Computed values

## Hf2Ni3Ge4 (space group Cmce), compare: mixture
LDA against the same mixture results
E(compound) − E(competing-phase mixture) in DFT-LDA: 26 meV/atom

## NaLaTcH7 (space group P-421m)
r2SCAN results
theoretical density: 3.94 g cm⁻³
energy above the lowest-energy combination of other phases: -31 meV/atom
cohesive energy E_c: 3.19 eV atom⁻¹

## Zn3Fe9O16 (space group P-4m2)
r2SCAN+U results
calculated smallest direct gap: 0.41 eV

## Cs2SrVI6 (space group P21/c)
PBE results
theoretical density: 4.32 g cm⁻³
energy above the lowest-energy combination of other phases: 54 meV/atom
cohesive energy E_c: 2.89 eV atom⁻¹

## ordered Sr0.25Ca0.75Te (space group Pm-3m)
PBEsol results
optical anisotropy Δn (n_e − n_o): 0.000

## threefold-coordinated oxygen vacancy adjacent to Sr in HfO2 at Δμ(O) = −1.9 eV
VASP (PBEsol, Makov-Payne) results
thermal ionisation energy of the first trapped electron: 0.977 eV

## collapsed tetragonal Ca122 (space group I4/mmm)
LDA results
cell volume per atom: 15.2 Å³ per atom

## Na2PtH4 (space group I4/mmm), temperature: 600, bands: hse06, doping: 21
Boltzmann transport with scattering in proportion to the density of states (r2SCAN's bands fitted to HSE06's, without spin-orbit coupling) results
S (p-type, 10²¹ cm⁻³, 600 K, 1/τ ∝ DOS): 156 μV K⁻¹

## C5H2NBrCl4 (space group P1)
r2SCAN+rVV10 results
magnetic moment per atom: 0.00 Bohr magnetons per atom

## MnP-type nickel monosilicide, (001)-oriented surface, 11.0 Å thick layer
PBE results
N(E) within ~0.2 eV of E_F: 0.379 states/eV per atom

## LaHTe (space group P-6m2)
r2SCAN+rVV10 results
G-modulus: 46 GPa
Young's modulus of elasticity: 113 GPa

## Ti2Ta3WOs4 (space group Cmmm)
PBE results
magnetic moment per atom: 0.00 Bohr magnetons per atom

## rubidium hydrosulfide (RbHS) (space group P4/nmm)
r2SCAN results
formation enthalpy: -0.88 eV atom⁻¹
experiment: RbHS (R-3m): formation enthalpy -62.4 kcal/mol (298 K)

## SrNbO3F (space group Cmc21)
PBEsol results
formation enthalpy: -3.11 eV atom⁻¹

## TmPtOS2Cl (space group P-3m1)
HSE06 results
remark: 4f levels left out
calculated smallest direct gap: 1.56 eV

## YRu2 (space group P63/mmc), wavelength: 250, thickness: 10
PBE, from the optical spectrum results
plasma frequency ω_p of the free electrons: 3.82 eV

## AlOCl (space group Pmmn), sheet, 1 layer
PBE+D3 results
cleaving energy: 0.24 J m-2

## alpha-titanium (space group P63/mmc)
PBE results
softest optical mode frequency at q = 0 (negative if unstable): 129.8 cm^-1

## ordered GaTe0.5S0.5 (space group R3m), two-dimensional (2D) nanosheet, 4-layer stack
PET-OMat-S+D3(BJ) (machine-learned potential) results
cleaving energy: 0.31 J m-2

## BiUO4 (space group R-3m)
r2SCAN+rVV10 results
cell volume per atom: 13.5 Å³ per atom

## TlC2O2 (space group C2/m)
r2SCAN+rVV10 results
wavenumber of the lowest optical phonon at the Γ point: 14 cm^-1
highest zone-centre phonon wavenumber with the longitudinal-optical (LO) correction: 1792 cm^-1

## B2 TiRu (space group Pm-3m), +3% biaxial strain in the (110) plane
r2SCAN results
softest optical mode frequency at q = 0 (negative if unstable): 197.3 cm^-1
electron-phonon coupling parameter: 0.135
electron mean free path λ (300 K): 33.42 nm

## Y2CoRu3 (space group R-3m)
r2SCAN results
theoretical density: 8.71 g cm⁻³
energy above the lowest-energy combination of other phases: 12 meV/atom
cohesive energy E_c: 5.57 eV atom⁻¹
DOS at the Fermi level: 0.67 per eV per atom

## TiTaGe2 (space group P4/mmm)
r2SCAN results
cell volume per atom: 16.1 Å³ per atom